First-principles data

hybrid DFT (HSE06) run on BaAu4Bi2 (I4/mmm) finished: calculated SOC-corrected band gap = 0.00 eV